* BaCaAu2As2 (#164): DFT (r2SCAN) cell volume 148.7 Å³, number of formula units Z 1
* RbO3Cl (#160): PET-MAD-S 1.6 (machine-learned potential) (remark: doubtful: it relaxed to a cell whose proportions differ from the given one's by over 8%) cell volume (hexagonal axes) 258.1 Å³, number of atoms in the cell 15
* In2Al2P3Sb (#8): MACE-MPA-0+D3(BJ) (machine-learned potential) unit cell volume (16 atoms) 391.5 Å³
* Tl3Sr2NpSe6 (#12): r2SCAN+rVV10 unit cell volume (24 atoms) 734.9 Å³